φ-AgIn2 in I4/mcm; r2SCAN meta-GGA; volume of the unit cell (Z = 4): 269.3 Å³; volume per atom: 22.44 Å³
CaBa3 in Fm-3m; GGA-PBEsol; unit cell volume: 846.8 Å³; number of formula units Z: 4
Si3GeAs4O2 in P1; PBE+D3; unit cell volume: 204.2 Å³; number of formula units Z: 1
Rb2NiIO6 in C2/m; r2SCAN meta-GGA; cell volume V (20 atoms): 333.4 Å³